Within DFT-r2SCAN, Li₃CePu₂Se₆ (C2/m, no. 12) is found to have a modulus of the Ce atomic spin moment with SO coupling of 1.00 Bohr magnetons and a modulus of the Pu atomic spin moment with SO coupling of 4.64 Bohr magnetons.

Pu2O3 (P-3m1) was studied in r²SCAN+U, where its modulus of the Pu atomic spin moment with SO coupling equals 4.16 Bohr magnetons.